Computed values

We ran DFT-r2SCAN on Al1 Cu1 Ni1 Zn1 (P4mm) and found that its lattice constant a is 2.893 Å, its lattice constant c is 5.806 Å, its density is 7.335 g/cm³, its mean distance to the nearest neighbour is 2.480 Å and its shortest distance between two atoms is 2.437 Å.
We ran HSE06 with spin–orbit coupling on holes in Ag1 In3 Sb2 Te2 (P4̄m2) and found that its Seebeck coefficient at 600 K (doping 1e+18 per cm³) is 159 μV/K, its Seebeck coefficient at 600 K (doping 1e+19 per cm³) is 314 μV/K, its Seebeck coefficient at 600 K (doping 1e+20 per cm³) is 148 μV/K and its Seebeck coefficient at 600 K (doping 1e+21 per cm³) is 46 μV/K.
We ran r2SCAN+rVV10 on Ir(100) on fcc Co(100) and found that its work of separation is 5.10 J/m², its shortest distance across is 2.34 Å and its contact potential is 1.25 eV.
When La1 P2 Pt2 Sr1 (P3̄m1) is calculated with DFT-r2SCAN, the nearest neighbours (Pt–P) is 2.41 Å, the nearest neighbours (La–P) is 3.17 Å and the nearest neighbours (Sr–Pt) is 3.26 Å.
When Ag1 Lu1 S2 (I4₁md) (at 3 GPa) is calculated with DFT-r2SCAN, the hole mass (harmonic mean over directions) is 0.503 m_e.
We ran r2SCANh on La8 O32 Si1 Ta6 W1 (P1) and found that its calculated least direct gap is 4.12 eV.
We ran BEEF-vdW on F6 Pd1 Tl2 (P3̄m1) and found that its calculated smallest direct gap is 1.812 eV.
We ran r2SCAN+U on Cl3 Cu2 (Cc) and found that its mean Bader charge (Cu) is 0.82 e and its mean Bader charge (Cl) is -0.55 e.
When Ima2 Ba2In2O5(100) on I4/mmm Sr3Ti2O7(001) is calculated with r2SCAN+rVV10 with HSE06 band edges, the valence offset (film less substrate) is 0.89 eV and the conduction offset (film less substrate) is -0.38 eV.
When triclinic HfZrO₄(110) [baddeleyite (110)] on Sr₄P₂O(101) is calculated with r2SCAN+rVV10, the work of separation is 1.49 J/m², the shortest distance across is 1.98 Å and the interface dipole is 1.64 eV.
We ran DFT-PBEsol on F1 N5 Th6 (C2/m) and found that its magnetic moment is 0.0 μB/atom.
When Sr1 Y1 Zn2 (P4/mmm) is calculated with DFT-r2SCAN, the states at the Fermi level is 0.73 per eV per atom.
When interstitial O (Oᵢ) in glassy AlHfO (atomic ratio Al:Hf:O = 25:12.5:62.5) (mean over sites) is calculated with DFT-HSE06 (remark: this method missed its lab check; a learned potential made the glass; only 3 of 6 sites gave a value), the vertical level above valence band (charge +1 to 0) is 3.39 eV and the vertical level below conduction band (charge +1 to 0) is 2.47 eV.
When P1 S4 Y1 (P1̄) is calculated with r2SCAN with spin–orbit coupling, the valence spin splitting is 0.00 meV, the valence spin splitting coefficient α is 0.00 eV Å, the conduction spin splitting is 0.00 meV and the conduction spin splitting coefficient α is 0.00 eV Å.
We ran SCAN on wurtsalt ZnZrN₂ and found that its magnetic moment is 0.0 μB/atom.
We ran DFT-HSE06 on Ba3 Sc2 Si3 Te12 (Ia3̄d) and found that its calculated band gap is 0.5 eV.